{"formula": "Nb4Ge3", "sg": "I4/mcm", "xc": "r2SCAN", "magnetic moment [μB/formula unit]": 0.00}